Calculated properties

Ti₆C₃O₂N [C2/m] by r²SCAN → G 171 GPa, E-modulus 419 GPa, Poisson's ratio ν 0.22, calculated density 5.15 g/cm^3, bulk modulus B 253 GPa, universal anisotropy index A^U 0.01
NiTeO₄ [P2/m] by r²SCAN+U+rVV10 → C46 -36.0 GPa